Simulation summary

## Ca₈Sn₂Ge in C2/m, no. 12
r2SCAN results
E_hull: 93 meV per atom
cohesive energy: 2.98 eV per atom
D(EF): 0.51 per eV per atom
Sommerfeld parameter γ from the bare DOS at EF: 13.1 mJ/(mol K²)
crystal density: 2.93 g/cc
DFT+SOC formation energy: -0.523 eV per atom

## Ru₂HfIn in P4/mmm, no. 123
r2SCAN results
E_hull: 32 meV per atom
cohesive energy: 5.84 eV per atom
D(EF): 0.50 per eV per atom
Sommerfeld parameter γ from the bare DOS at EF: 4.72 mJ/(mol K²)
crystal density: 12.48 g/cc
DFT+SOC formation energy: -0.502 eV per atom

## La₄Cu₂N in C2/m, no. 12
r2SCAN results
E_hull: 34 meV per atom
cohesive energy: 4.56 eV per atom
D(EF): 0.65 per eV per atom
Sommerfeld parameter γ from the bare DOS at EF: 10.78 mJ/(mol K²)
crystal density: 6.62 g/cc

## SrCu₅Zn₇ in Imm2, no. 44
r2SCAN results
E_hull: 50 meV per atom
cohesive energy: 2.55 eV per atom
D(EF): 0.37 per eV per atom
Sommerfeld parameter γ from the bare DOS at EF: 11.2 mJ/(mol K²)
crystal density: 7.50 g/cc

## PdAu₄Zn₅ in P4/mmm, no. 123
r2SCAN results
E_hull: 9 meV per atom
cohesive energy: 2.81 eV per atom
D(EF): 0.26 per eV per atom
Sommerfeld parameter γ from the bare DOS at EF: 6.2 mJ/(mol K²)
crystal density: 13.27 g/cc
DFT+SOC formation energy: -0.301 eV per atom

## SrLaZn₂ in P4/mmm, no. 123
r2SCAN results
E_hull: 55 meV per atom
cohesive energy: 2.41 eV per atom
D(EF): 0.65 per eV per atom
Sommerfeld parameter γ from the bare DOS at EF: 6.08 mJ/(mol K²)
crystal density: 5.36 g/cc

## In₂Sn₃Bi₂ in Pnnm, no. 58
r²SCAN+rVV10 results
E_hull: 138 meV per atom
cohesive energy: 2.85 eV per atom
D(EF): 0.44 per eV per atom
Sommerfeld parameter γ from the bare DOS at EF: 7.28 mJ/(mol K²)
crystal density: 8.33 g/cc
DFT+SOC formation energy: 0.099 eV per atom

## Ac₄Cu₃MnO₁₂ in Im3̄m, no. 229
r²SCAN+U results
E_hull: 5 meV per atom
D(EF): 0.08 per eV per atom
Sommerfeld parameter γ from the bare DOS at EF: 4.0 mJ/(mol K²)
crystal density: 9.25 g/cc
DFT+SOC formation energy: -2.537 eV per atom

## Ti₂RuPt₅ in Pbam, no. 55
r2SCAN results
E_hull: 0.0 meV per atom
cohesive energy: 6.37 eV per atom
D(EF): 0.56 per eV per atom
Sommerfeld parameter γ from the bare DOS at EF: 10.56 mJ/(mol K²)
crystal density: 16.43 g/cc
DFT+SOC formation energy: -0.849 eV per atom

## Mg₅In₂Sn₂ in C2/m, no. 12
r2SCAN results
E_hull: 114 meV per atom
cohesive energy: 2.30 eV per atom
D(EF): 0.36 per eV per atom
Sommerfeld parameter γ from the bare DOS at EF: 7.65 mJ/(mol K²)
crystal density: 4.51 g/cc
DFT+SOC formation energy: -0.096 eV per atom

## Mg₂Pd₈Si in Immm, no. 71
r2SCAN results
E_hull: 48 meV per atom
cohesive energy: 4.22 eV per atom
D(EF): 0.29 per eV per atom
Sommerfeld parameter γ from the bare DOS at EF: 7.6 mJ/(mol K²)
crystal density: 9.15 g/cc

## Pt₂Bi₂Te in P2₁/m, no. 11
r²SCAN+rVV10 results
E_hull: 96 meV per atom
cohesive energy: 4.20 eV per atom
D(EF): 0.45 per eV per atom
Sommerfeld parameter γ from the bare DOS at EF: 5.25 mJ/(mol K²)
crystal density: 12.3 g/cc
DFT+SOC formation energy: -0.167 eV per atom